DFT results

Within GGA-PBEsol, GeSiO4 in I41md is found to have a unit-cell volume (24 atoms) of 207.2 Å³.
Within GGA-PBEsol, Nb3WO6 in R3 is found to have a unit-cell volume (hexagonal axes) of 333.6 Å³ and a number of atoms in the cell of 30.
YFe2GeP in I4mm, #107 was studied in r²SCAN, where its unit-cell volume (Z = 2) equals 146.8 Å³ and its volume per atom equals 14.68 Å³.
Within r²SCAN, Ca3Zn4Al2 in C2/m is found to have a unit-cell volume (18 atoms) of 391.0 Å³ and a volume per atom of 21.72 Å³.
Within r²SCAN, BiNbO4 in Cmcm is found to have a unit-cell volume (24 atoms) of 420.7 Å³.
Within r²SCAN, Sc5Hf6N12 in C2/m, #12 is found to have a unit-cell volume of 544.6 Å³, a number of formula units Z of 2 and a volume per atom of 11.84 Å³.
Within r²SCAN, perovskite KZnF3 is found to have a unit-cell volume of 66.45 Å³ and a number of atoms in the cell of 5.
Within PET-MAD-S 1.6+D3(BJ) (machine-learned potential), TiSn2S4Se2 in P-3m1, #164 is found to have a unit-cell volume (Z = 1) of 205.2 Å³.